Computed values

## Hf4IrTl [P4/mmm]
r²SCAN results
total spin moment: 0.00 μB/formula unit

## Li3TiAl2O6 [C2/m]
PBEsol results
remark: another spin order may be lower
total spin moment: 1.00 μB/formula unit

## GaZr3N5 [C2/m]
r²SCAN results
total spin moment: 0.00 μB/formula unit

## ilmenite-type MnIrO3
mBEEF results
remark: not the ground state
total spin moment: 0.00 μB/formula unit

## Mg4ZnSe5 [P3m1]
r²SCAN+rVV10 results
total spin moment: 0.00 μB/formula unit

## RbV4S8 [C2/m]
r²SCAN results
total spin moment: 5.00 μB/formula unit

## strontium nickel molybdate [Fm-3m]
HSEsol results
remark: other calculations of this phase find no net moment
total spin moment: 2.0 μB/formula unit

## MgTm [Pm-3m]
HSE06 results
remark: other calculations of this phase find no net moment
total spin moment: 1.55 μB/formula unit

## Ni3Pd3AgBi [Amm2]
HSE06 results
remark: another spin order may be lower
total spin moment: 3.14 μB/formula unit

## KSrNbO4 [P4/nmm]
r²SCAN results
total spin moment: 0.00 μB/formula unit

## Mn3Al2Ge [Cmmm]
r²SCAN results
total spin moment: 0.00 μB/formula unit

## CaGa2Te4 [P-42m]
r²SCAN+rVV10 results
total spin moment: 0.00 μB/formula unit

## diiron phosphide [Pnma]
PBEsol results
total spin moment: 1.50 μB/formula unit

## WSi2O7 [Pa-3]
r²SCAN+rVV10 results
total spin moment: 0.00 μB/formula unit

## Cs2MnBr5 [I4mm]
r²SCAN+U+rVV10 results
total spin moment: 4.0 μB/formula unit

## SrCuS2O6 [P21]
r²SCAN results
remark: the magnetic order is undecided
total spin moment: 0.29 μB/formula unit